Calculated properties

Ba2PI (space group P-3m1, No. 164) / DD-r2SCANH with spin-orbit coupling / calculated band-gap energy: 2.52 eV
monoclinic BaCO3 (space group P21/m) / PBE0 / PBE0 band gap: 7.04 eV
LiBaBr3 (space group Cmcm, No. 63) / DFT (r2SCAN) / theoretical density: 4.36 g/cc / energy relative to competing phases: 24 meV atom⁻¹ / cohesive energy of the solid: 3.72 eV atom⁻¹
chalcopyrite ZnGeAs2 (space group I-42d) / DFT-PBEsol / shear modulus (VRH average): 39.95 GPa / E_VRH: 100.3 GPa / C11: 104.8 GPa / C12: 50.22 GPa / C13: 50.41 GPa
RuOs3Al4 (space group Im-3m, No. 229) / PET-OMAD-S (machine-learned potential) / atomic volume: 13.3 Å3/atom
Rb2AtI6Br (space group P1) / r2SCAN+rVV10 / atomic volume: 44.2 Å3/atom
InGaAl2P4 (space group I-42m, No. 121) / DFT-PBEsol / lowest ω_opt(Γ) (< 0 if imaginary): 95.22 cm^-1 / mean κ_lat (T = 300 K): 27.23 W/(m·K) / lattice thermal conductivity perpendicular to the c axis at room temperature: 29.58 W/(m·K) / c-axis component of the lattice thermal conductivity tensor at room temperature: 22.52 W/(m·K) / mean phonon thermal conductivity κ_ph at room temperature, excluding phonon-isotope scattering: 27.43 W/(m·K)
cubic ZrC / DFT-PBEsol / electrical resistivity at 300 K: 16.1 μΩ·cm [experiment: resistivity 63.4 μΩ cm (fcc)]